First-principles data

Within r²SCAN+U, BaFeTeO6 (space group P312) is found to have a unit cell volume (Z = 1) of 134.5 Å³.